We ran DFT (r2SCAN) on Li2O (Pnma) and found that its r.m.s. amplitude of vibration of lithium parallel to the a axis at 298 K is 0.110 Å, its √⟨u_b²⟩ of Li at 298 K is 0.115 Å, its root-mean-square displacement of lithium along the c axis at 298 K is 0.111 Å, its r.m.s. amplitude of vibration of oxygen parallel to the a axis at 298 K is 0.080 Å, its √⟨u_b²⟩ of O at 298 K is 0.085 Å and its root-mean-square displacement of oxygen along the c axis at 298 K is 0.085 Å. When O4 Sc1 V1 (Cmcm) is calculated with DFT (r2SCAN), the r.m.s. amplitude of vibration of oxygen parallel to the a axis at 298 K is 0.092 Å, the √⟨u_b²⟩ of O at 298 K is 0.094 Å and the root-mean-square displacement of oxygen along the c axis at 298 K is 0.090 Å. We ran r²SCAN+U on γ-NaFeO2 and found that its root-mean-square displacement of sodium along the c axis at 298 K is 0.108 Å, its root mean square atomic displacement (Na, ⊥ c, 298 K) is 0.150 Å, its root-mean-square displacement of iron along the c axis at 298 K is 0.082 Å, its root mean square atomic displacement (Fe, ⊥ c, 298 K) is 0.089 Å, its root-mean-square displacement of oxygen along the c axis at 298 K is 0.098 Å and its root mean square atomic displacement (O, ⊥ c, 298 K) is 0.118 Å. When Mg1 O6 Pd3 (Cmmm) is calculated with DFT (r2SCAN), the r.m.s. amplitude of vibration of oxygen parallel to the a axis at 298 K is 0.068 Å, the √⟨u_b²⟩ of O at 298 K is 0.069 Å and the root-mean-square displacement of oxygen along the c axis at 298 K is 0.072 Å. When TaPd (P4/nmm) is calculated with DFT (r2SCAN), the root-mean-square displacement of tantalum along the c axis at 298 K is 0.061 Å, the root mean square atomic displacement (Ta, ⊥ c, 298 K) is 0.059 Å, the root-mean-square displacement of palladium along the c axis at 298 K is 0.065 Å and the root mean square atomic displacement (Pd, ⊥ c, 298 K) is 0.075 Å. We ran r²SCAN+rVV10 on Ba1 Mg1 Mn1 Te3 (Cmcm) and found that its r.m.s. amplitude of vibration of barium parallel to the a axis at 298 K is 0.105 Å, its √⟨u_b²⟩ of Ba at 298 K is 0.118 Å, its root-mean-square displacement of barium along the c axis at 298 K is 0.153 Å, its r.m.s. amplitude of vibration of magnesium parallel to the a axis at 298 K is 0.139 Å, its √⟨u_b²⟩ of Mg at 298 K is 0.156 Å and its root-mean-square displacement of magnesium along the c axis at 298 K is 0.124 Å. When Ba3YFe2O9 (P3m1) is calculated with r²SCAN+U, the root-mean-square displacement of barium along the c axis at 298 K is 0.103 Å, the root mean square atomic displacement (Ba, ⊥ c, 298 K) is 0.084 Å, the root-mean-square displacement of yttrium along the c axis at 298 K is 0.060 Å, the root mean square atomic displacement (Y, ⊥ c, 298 K) is 0.063 Å, the root-mean-square displacement of iron along the c axis at 298 K is 0.060 Å and the root mean square atomic displacement (Fe, ⊥ c, 298 K) is 0.062 Å. We ran DFT (r2SCAN) on Ca1 O3 Zr1 (R3c) and found that its root-mean-square displacement of calcium along the c axis at 298 K is 0.088 Å, its root mean square atomic displacement (Ca, ⊥ c, 298 K) is 0.077 Å, its root-mean-square displacement of zirconium along the c axis at 298 K is 0.061 Å, its root mean square atomic displacement (Zr, ⊥ c, 298 K) is 0.058 Å, its root-mean-square displacement of oxygen along the c axis at 298 K is 0.086 Å and its root mean square atomic displacement (O, ⊥ c, 298 K) is 0.079 Å. When Ca2 Mg1 N4 Np1 (I4/mmm) is calculated with DFT (r2SCAN), the root-mean-square displacement of nitrogen along the c axis at 298 K is 0.079 Å and the root mean square atomic displacement (N, ⊥ c, 298 K) is 0.081 Å. We ran DFT (r2SCAN) on stannite CuZn2GaSe4 (I-42m) and found that its root-mean-square displacement of copper along the c axis at 298 K is 0.127 Å, its root mean square atomic displacement (Cu, ⊥ c, 298 K) is 0.125 Å, its root-mean-square displacement of zinc along the c axis at 298 K is 0.111 Å, its root mean square atomic displacement (Zn, ⊥ c, 298 K) is 0.111 Å, its root-mean-square displacement of gallium along the c axis at 298 K is 0.095 Å and its root mean square atomic displacement (Ga, ⊥ c, 298 K) is 0.098 Å. We ran DFT (r2SCAN) on Os1 Sb1 Te1 (P21/c) and found that its r.m.s. amplitude of vibration of tellurium parallel to the a axis at 298 K is 0.059 Å, its √⟨u_b²⟩ of Te at 298 K is 0.057 Å and its root-mean-square displacement of tellurium along the c axis at 298 K is 0.058 Å. When MoSi2-type FeAl2 (I4/mmm) is calculated with DFT (r2SCAN), the root-mean-square displacement of iron along the c axis at 298 K is 0.070 Å, the root mean square atomic displacement (Fe, ⊥ c, 298 K) is 0.053 Å, the root-mean-square displacement of aluminum along the c axis at 298 K is 0.066 Å and the root mean square atomic displacement (Al, ⊥ c, 298 K) is 0.069 Å.